First-principles data

Ba$_{3}$B$_{2}$N$_{4}$ [P2$_{1}$2$_{1}$2$_{1}$]
functional: r²SCAN + SOC
spin-splitting energy ΔE (VB): 10 meV
CB spin splitting: 0.00 meV

zircon-type ZrSiO$_{4}$, N–P complex ($\mathrm{N_{O}}$–$\mathrm{P_{Si}}$)
functional: HSE06
pair binding energy for $\mathrm{N_{O}}^{+}$ + $\mathrm{P_{Si}}^{+}$ → ($\mathrm{N_{O}}$–$\mathrm{P_{Si}}$)$^{2+}$ (energy released on pairing): -0.19 eV
pair binding energy for $\mathrm{N_{O}}^{0}$ + $\mathrm{P_{Si}}^{+}$ → ($\mathrm{N_{O}}$–$\mathrm{P_{Si}}$)$^{+}$ (energy released on pairing): 0.21 eV
pair binding energy for $\mathrm{N_{O}}^{-}$ + $\mathrm{P_{Si}}^{+}$ → ($\mathrm{N_{O}}$–$\mathrm{P_{Si}}$)$^{0}$ (energy released on pairing): 1.00 eV
pair binding energy for $\mathrm{N_{O}}^{-}$ + $\mathrm{P_{Si}}^{-}$ → ($\mathrm{N_{O}}$–$\mathrm{P_{Si}}$)$^{2-}$ (energy released on pairing): 0.19 eV

V$_{2}$RhAl$_{2}$ [I4/mmm]
functional: r²SCAN
C11: 291 GPa
C12: 133 GPa
C13: 117 GPa
C33: 297 GPa
C44: 116 GPa
C66: 129 GPa

Ni$_{3}$Pt$_{3}$Al$_{2}$ [Pmmm]
functional: r²SCAN
enthalpy of formation: -0.64 eV/atom

Ti6IrSn [Amm2], 193Ir Mössbauer spectrum
functional: r²SCAN
Ir isomer shift δ (vs. Ir metal): 1.70 mm/s

LaOsGe3 [I4mm]
functional: r²SCAN
density of states at the Fermi level: 0.38 per eV per atom

α-GaF$_{3}$, Cu in an interstitial position, at the allowed chemical potentials that minimize its formation energy
functional: r²SCAN with HSE06 band edges
remark: further charges may be stable
charge-state +2 formation energy (E$_{F}$ at the VB maximum): -7.07 eV
charge-state +1 formation energy (E$_{F}$ at the VB maximum): -3.33 eV
charge-state -1 formation energy (E$_{F}$ at the VB maximum): 11.70 eV

TiVGaN [P$\bar{3}$m1]
functional: r²SCAN
3d orbital population per Ti atom (occupied states): 2.7
centre of gravity of the occupied Ti 3d states with respect to the Fermi energy: -2.71 eV
3d orbital population per V atom (occupied states): 3.8
centre of gravity of the occupied V 3d states with respect to the Fermi energy: -2.59 eV
4s orbital population per Ga atom (occupied states): 1.2
centre of gravity of the occupied Ga 4s states with respect to the Fermi energy: -6.63 eV

BiAuMo$_{2}$O$_{8}$ [C2/m]
functional: HSE06
computed electronic band gap: 2.80 eV

PS$_{2}$F [Pnna]
functional: r²SCAN+rVV10
F-site V$_{zz}$: 18.9 ×10²¹ V/m²
F quadrupolar asymmetry parameter η$_{Q}$: 0.23

CuAg$_{2}$Zn [Imm2]
functional: r²SCAN
density of states at the Fermi level: 0.25 per eV per atom

V5W4Ru [P4/mmm], 99Ru Mössbauer spectrum
functional: r²SCAN
Ru isomer shift δ (vs. Ru metal): 0.06 mm/s
Ru quadrupole coupling constant: -0.41 mm/s
Ru-site V$_{zz}$: -5.35 ×10²¹ V/m²
Ru quadrupolar asymmetry parameter η$_{Q}$: 0.00

In(001) (I4/mmm) on Nb$_{2}$AlC(10$\bar{1}$0) (P6$_{3}$/mmc)
functional: r²SCAN+rVV10
work of separation W$_{sep}$: 1.86 J/m^2
shortest nearest-neighbor distance across the interface: 2.46 Å
work function of In minus that of Nb$_{2}$AlC: -0.101 eV

Sc3Si [P42/n]
functional: r²SCAN
computed electronic band gap: 0.00 eV

Ag$_{2}$CdIn [Pmm2]
functional: r²SCAN
volume: 19.4 Å^3/atom

InSbTe$_{2}$ [R3m]
functional: r²SCAN+rVV10
density: 6.24 g cm⁻³
formation energy ΔE$_{cp}$ relative to the most competing phases: 135 meV atom⁻¹
E$_{coh}$: 2.77 eV/atom
electronic density of states at the Fermi level N(E$_{F}$): 0.05 per eV per atom

BaSrAuAg [F-43m]
functional: HISS
remark: without LO-TO splitting
highest-frequency Γ mode without LO–TO splitting: 108 cm⁻¹

Mg$_{7}$SiN$_{6}$ [Ibam]
functional: r²SCAN
Si-site V$_{zz}$: 2.21 ×10²¹ V/m²
Si quadrupolar asymmetry parameter η$_{Q}$: 0.19

V$_{6}$PdPt [Pm$\bar{3}$]
functional: r²SCAN
average QTAIM charge of V: 0.69 e
average QTAIM charge of Pd: -1.84 e
average QTAIM charge of Pt: -2.32 e

C$_{20}$H$_{30}$Br$_{2}$Th [Fmm2]
functional: r²SCAN+rVV10
electron effective mass along the a axis: 21 m_0

Bi$_{2}$CoFeO$_{6}$ [P4mm]
functional: r²SCAN
⟨μ$_{spin}$(Co)⟩ including induced moments: 3.71 μ_B
⟨μ$_{spin}$(Fe)⟩ including induced moments: 4.81 μ_B

Sc$_{6}$SiP$_{2}$S$_{3}$ [C2/m]
functional: r²SCAN
Sc 3d partial density of states at the Fermi level per eV per Sc atom: 0.47
Si 3p partial density of states at the Fermi level per eV per Si atom: 0.12
P 3p partial density of states at the Fermi level per eV per P atom: 0.060
S 3p partial density of states at the Fermi level per eV per S atom: 0.055

Ba$_{2}$CrO$_{4}$ [Pnma]
functional: r²SCAN+U shifted to the HSE06 gap
photon energy hν at the 1 per micron onset of direct absorption: 3.52 eV
computed optical absorption onset relative to E$_{g}$: 0.25 eV
photon energy hν at the 10 per micron onset of direct absorption: 3.74 eV
linear absorption coefficient (direct transitions, 589 nm): 0.00 per μm
ideal PCE at 0.5 μm absorber thickness (direct transitions only): 1.4 %

Ba$_{2}$ZnO$_{3}$ [C2/c], hole carriers
functional: r²SCAN + SOC
remark: The holes are so heavy that they may hop rather than move in bands, which the calculation assumes
maximum power factor divided by relaxation time at 300 K: 12 ×10¹⁰ W/(m K² s)
maximum power factor divided by relaxation time at 600 K: 15 ×10¹⁰ W/(m K² s)
maximum power factor divided by relaxation time at 900 K: 15 ×10¹⁰ W/(m K² s)

Cr$_{2}$B [I4/mcm]
functional: HSE06
enthalpy of formation: 0.31 eV/atom

Pd(NO$_{3}$)$_{2}$·2H$_{2}$O [P2$_{1}$/c]
functional: r²SCAN+rVV10
electron effective mass m*: 4.20 m_0

Pd$_{2}$AgZn [I4/mmm], spin-orbit: if heavy
functional: phonons alone in r²SCAN, at 300 K
remark: relaxed again into space group Fm-3m
ρ$_{ph}$(300 K) from r2SCAN with any SOC correction: 3.24 micro-ohm cm
electronic mean free path ℓ at T = 300 K from r²SCAN, with any spin–orbit coupling correction included: 54.7 nm

CaLa$_{4}$Sb$_{5}$ [Immm]
functional: r²SCAN+rVV10
N(E$_{F}$) with SOC: 0.39 per eV per atom

TcCd$_{11}$As$_{24}$ [C222], (110) face
functional: r²SCAN+rVV10
surface energy: 0.57 J/m^2

C$_{12}$H$_{22}$Br$_{2}$ [C2/c]
functional: HSE06
computed electronic band gap: 3.59 eV

CdPb$_{3}$S$_{3}$Se [R3m]
functional: r²SCAN
lowest Γ-point phonon frequency excluding acoustic modes (imaginary reported as negative): 37.45 cm⁻¹

ThWO$_{4}$(TeO$_{3}$) [P2$_{1}$/c]
functional: r²SCAN
constant-volume specific heat (Cv, 298 K): 0.289 J g⁻¹ K⁻¹